{"compound": "Ba4PuN5", "space_group": "I4, no. 79", "method": "r²SCAN", "E_hull [meV/atom]": 30, "E_coh [eV atom⁻¹]": 4.37, "ρ_calc [g cm⁻³]": 7.08, "formation energy E_f calculated with spin–orbit coupling (SOC) [eV atom⁻¹]": -0.884}
{"compound": "Mg2Hg4Se5S", "space_group": "Cm, no. 8", "system": "+0.75% biaxial strain in the (100) plane", "method": "GGA-PBEsol", "calculated minimum direct energy gap [eV]": 0.217}
{"compound": "Mg2IrCu", "space_group": "Fm-3m, no. 225", "method": "r²SCAN", "C11 [GPa]": 118, "C12 [GPa]": 113, "C44 [GPa]": 88.0}
{"compound": "FrAgSnCl2F4", "space_group": "C2, no. 5", "system": "+1.6% biaxial strain in the (001) plane, other dimensions held", "method": "PET-MAD-S 1.6 (machine-learned potential)", "strain energy per atom [meV/atom]": 2.176, "avg. in-plane stress (+ = tension) [GPa]": 0.827}
{"compound": "Ca2AgZnF8", "space_group": "P-1, no. 2", "method": "r²SCAN", "net magnetic moment μ [μB per atom]": 0.08}
{"compound": "Cu3Mo2O8(OH)2", "space_group": "P-1, no. 2", "method": "r²SCAN shifted to the HSE06 gap", "energy at which direct absorption first reaches 1 per micrometre [eV]": 3.92, "calculated onset energy in excess of the band gap Eg [eV]": 0.09, "energy at which direct absorption first reaches 10 per micrometre [eV]": 4.55, "direct optical absorption coefficient α at λ = 589 nm [per μm]": 0.00, "maximum theoretical PV efficiency for a 0.5-micrometer-thick absorber (direct absorption only) [%]": 0.1}
{"compound": "SrCaAuBi", "space_group": "F-43m, no. 216", "method": "r²SCAN+rVV10", "Bader volume averaged over Sr sites [Å³]": 19.4, "Bader volume averaged over Ca sites [Å³]": 15.4, "Bader volume averaged over Au sites [Å³]": 36.1, "Bader volume averaged over Bi sites [Å³]": 44.4}
{"compound": "B4P3As", "space_group": "I-42m, no. 121", "system": "-3% uniaxial strain along [001]", "method": "GGA-PBEsol", "remark": "doubtful", "mean clamped-ion dielectric constant": 9.612, "orientationally averaged refractive index in the long-wavelength limit": 3.100}
{"compound": "Si2Te", "space_group": "Cmcm, no. 63", "method": "r²SCAN+rVV10", "remark": "without scattering by electrons", "phononic thermal conductivity κph parallel to the crystallographic a axis at 300 K from the BTE at the r2SCAN level [W/m-K]": 25.42, "lattice thermal conductivity along the b axis at 300 K (BTE, r2SCAN) [W/m-K]": 1.27, "c-axis lattice thermal conductivity at 300 K from the Boltzmann transport equation with r2SCAN [W/m-K]": 17.40, "isotope-pure κph at T = 300 K, averaged over directions (BTE, r2SCAN) [W/m-K]": 15.94, "r2SCAN-BTE phonon thermal conductivity at 300 K, maximised over all directions [W/m-K]": 25.42}
{"compound": "FeNi6Pd2", "space_group": "C2/m, no. 12", "method": "r²SCAN with spin–orbit coupling", "spin magnetization [T]": 0.91}
{"compound": "K3InF7", "space_group": "Cm, no. 8", "method": "HSE", "size of the largest magnetic moment inside any fluorine atomic sphere [Bohr magnetons]": 0.48}
{"compound": "La6As2PSb3", "space_group": "C2/m, no. 12", "method": "optB88-vdW", "density of states N(E) averaged over approximately EF ± 0.4 eV [states/eV per atom]": 0.199}